{"compound": "NiHfSc2", "space_group": "Cmcm", "method": "r²SCAN", "Fermi-level density of states [per eV per atom]": 1.02}
{"compound": "F-43m ZnSe(110) on Pnma MoO3(100)", "method": "r²SCAN+rVV10", "work per unit area to separate the interface into two free surfaces [J m⁻²]": 0.299, "shortest interatomic distance across the interface [Å]": 2.14, "interface dipole potential step ΔV [eV]": -0.791}
{"compound": "Pd2PrSi2", "space_group": "I4/mmm", "method": "r²SCAN", "praseodymium 5d density of states at the Fermi energy per eV per praseodymium atom": 0.61, "palladium 4d density of states at the Fermi energy per eV per palladium atom": 0.31, "silicon 3p density of states at the Fermi energy per eV per silicon atom": 0.33}
{"compound": "TaAg2Cu3", "space_group": "P4mm", "system": "at 16 GPa", "method": "PET-MAD-S 1.6 (machine-learned potential)", "average volume per atom [A^3/atom]": 13.1}
{"compound": "PtMgY2O6", "space_group": "R3", "method": "r²SCAN", "me* in the ab plane [m_0]": 3.3, "electron effective mass along c [m_0]": 2.0}
{"compound": "In2CoTi6", "space_group": "P-62m", "method": "r²SCAN", "Vzz(Co) [×10²¹ V/m²]": 9.83, "Co quadrupolar asymmetry parameter ηQ": 0.03, "Co NQCC (absolute value) [MHz]": 99.8, "highest nuclear quadrupole resonance frequency of cobalt [MHz]": 21.4, "Vzz(In) [×10²¹ V/m²]": 15.8, "In quadrupolar asymmetry parameter ηQ": 0.02}
{"compound": "Mo2Ti4C3Sb3", "space_group": "C2/c", "method": "r²SCAN", "titanium 3d density of states at the Fermi energy per eV per titanium atom": 0.59, "molybdenum 4d density of states at the Fermi energy per eV per molybdenum atom": 0.83, "carbon 2p density of states at the Fermi energy per eV per carbon atom": 0.093, "antimony 5s density of states at the Fermi energy per eV per antimony atom": 0.019, "antimony 5p density of states at the Fermi energy per eV per antimony atom": 0.27}
{"compound": "ZrCe4O10", "space_group": "R-3m", "method": "r²SCAN with spin–orbit coupling", "valence-band spin splitting [meV]": 0.00, "spin-splitting parameter α of the valence band [eV Å]": 0.00, "spin splitting of the conduction band [meV]": 0.00, "spin-splitting coefficient αCB [eV Å]": 0.00}
{"compound": "Tl2LaLi", "space_group": "Fm-3m", "method": "r²SCAN", "Fermi-level DOS including spin-orbit effects [per eV per atom]": 0.24}
{"compound": "GaNiV", "space_group": "I4mm", "method": "HSEsol", "average DOS within approximately ±0.4 eV of the Fermi level [states/eV per atom]": 0.485}
{"compound": "CV2", "space_group": "P-3m1", "system": "point defect P(C), site fraction 1/9", "method": "r²SCAN", "average DOS within approximately ±0.4 eV of the Fermi level [states/eV per atom]": 0.575}
{"compound": "wurtzite-stannite ZnCu2GeS4", "system": "electrons in the conduction band", "method": "HSE06 with spin–orbit coupling", "Seebeck coefficient α for a doping density of 1e+18/cm³ at 600 K [μV K⁻¹]": -410, "Seebeck coefficient α for a doping density of 1e+19/cm³ at 600 K [μV K⁻¹]": -224, "Seebeck coefficient α for a doping density of 1e+20/cm³ at 600 K [μV K⁻¹]": -119, "Seebeck coefficient α for a doping density of 1e+21/cm³ at 600 K [μV K⁻¹]": -76}
{"compound": "VNa3O3S", "space_group": "R3c", "system": "electrons in the conduction band", "method": "r²SCAN with spin–orbit coupling", "remark": "The electrons are so heavy that they may hop rather than move in bands, which the calculation assumes", "Seebeck coefficient α for a doping density of 1e+18/cm³ at room temperature [μV K⁻¹]": -772, "Seebeck coefficient α for a doping density of 1e+19/cm³ at room temperature [μV K⁻¹]": -574, "Seebeck coefficient α for a doping density of 1e+20/cm³ at room temperature [μV K⁻¹]": -377, "Seebeck coefficient α for a doping density of 1e+21/cm³ at room temperature [μV K⁻¹]": -190}
{"compound": "amorphous Zr80Ti20", "method": "r²SCAN", "remark": "a learned potential made the glass; this method failed its lab check", "total thermal conductivity at 600 K [W m⁻¹ K⁻¹]": 10.8}
{"compound": "IrRh", "space_group": "P4/mmm", "method": "RPA@r²SCAN", "formation energy from the elements [eV atom⁻¹]": -0.01}
{"compound": "Zn2MgS3", "space_group": "Cmc21", "method": "r²SCAN", "max. thickness-shear k² [%]": 2.2, "maximum effective transverse piezoelectric coefficient e31,f [C/m2]": 0.32, "energy harvesting figure of merit in the optimum orientation [GPa]": 1.4}
{"compound": "AlFe4W", "space_group": "F-43m", "method": "r²SCAN", "shear modulus G [GPa]": 103, "tensile modulus [GPa]": 258, "Poisson's ratio σ": 0.25, "volumetric mass density [g/cc]": 9.51, "bulk modulus [GPa]": 174, "Ranganathan–Ostoja-Starzewski anisotropy index": 0.20}
{"compound": "Ag5LiBr8", "space_group": "I-4", "method": "r²SCAN+rVV10", "shortest Li–Br distance [Å]": 2.59, "shortest Ag–Br distance [Å]": 2.67}
{"compound": "zincblende Ge0.5Si0.5", "system": "point defect Cr(Si)", "method": "r²SCAN with HSE06 band edges", "remark": "further charges may be stable", "number of unpaired electrons per defect of charge 0": 2, "number of unpaired electrons per defect of charge -1": 3}
{"compound": "SnB2O3F2", "space_group": "P31m", "system": "F on O's site", "method": "HSE06", "remark": "further charges may be stable", "E(+1/-1) - E_VBM [eV]": 4.51, "E_CBM - E(+1/-1) [eV]": 1.29}
{"compound": "δ-InNi", "space_group": "Pm-3m", "method": "r²SCAN", "bulk elastic modulus [GPa]": 137}
{"compound": "V5Se8", "space_group": "C2/m", "method": "r²SCAN", "largest atom-resolved magnetic moment [Bohr magnetons]": 1.89, "magnetisation μ0M [T]": 0.40, "Fermi-level spin polarization magnitude [%]": 100, "FM stabilisation energy against the most favourable competing order [meV per magnetic atom]": 14}
{"compound": "IrRh4Fe", "space_group": "Pmmm", "method": "r²SCAN with spin–orbit coupling", "orbital contribution to the Fe magnetic moment with spins oriented along the c axis [Bohr magnetons]": 0.070}
{"compound": "InSbSeTe2", "space_group": "R-3m", "system": "2D sheet, 2L", "method": "PBEsol+D3", "surface EA [eV]": 4.43}
{"compound": "CuGd2KS4", "space_group": "Cmcm", "method": "r²SCAN", "separation of the two highest valence bands in the VBM spin channel [eV]": 0.06}
{"compound": "La2W3O12", "space_group": "C222", "method": "r²SCAN0", "ε∞": 2.61, "lowest Γ-point optical vibrational wavenumber [cm⁻¹]": -28, "highest zone-centre vibrational frequency including the LO shift [cm⁻¹]": 1029}
{"compound": "AlHoB4", "space_group": "P6/mmm", "method": "r²SCAN", "remark": "4f levels left out", "theoretical Eg [eV]": 0.00}
{"compound": "Al5ZrY4", "space_group": "P4/mmm", "method": "r²SCAN", "relative change in magnetic moment per unit volumetric strain, (dM/M)/(dV/V)": 0.73, "bulk modulus [GPa]": 70.5}
{"compound": "PuLa2Rb3S6", "space_group": "C2/m", "method": "r²SCAN+rVV10", "E above hull [meV per atom]": 2, "atomisation energy per atom [eV atom⁻¹]": 4.87, "volumetric mass density [g/cc]": 4.52, "ΔEf with SOC [eV atom⁻¹]": -2.103}
{"compound": "NiRh2Ir8", "space_group": "C2/m", "method": "r²SCAN", "remark": "metallic, and in good metals electrons carry most of the heat", "K/G": 1.72, "speed of longitudinal sound waves [km s⁻¹]": 5.55, "transverse wave speed cT [km s⁻¹]": 3.17, "Debye-averaged speed of sound [km s⁻¹]": 3.53, "Debye characteristic temperature [K]": 438, "κph,min [W m⁻¹ K⁻¹]": 1.1}
{"compound": "Ag2BeGeS4", "space_group": "I-4", "method": "r²SCAN", "Fröhlich α (electrons)": 0.429, "conduction-band polaron binding energy [meV]": 17, "electron polaron effective mass [m_0]": 0.26, "mean longitudinal optical phonon energy [meV]": 40}
{"compound": "Pd3RhSc4", "space_group": "P4/mmm", "method": "r²SCAN", "shortest Sc–Rh distance [Å]": 2.80, "shortest Sc–Pd distance [Å]": 2.84}